r2SCAN gives tetragonal BaNi₈Al₁₀ [No. 123] a volume of the conventional unit cell of 283.3 Å³ and a number of atoms in the cell of 19. r2SCAN+rVV10 gives tetragonal ZnPtS₂ [No. 115] a cell volume of 452.4 Å³ and a number of atoms in the cell of 24.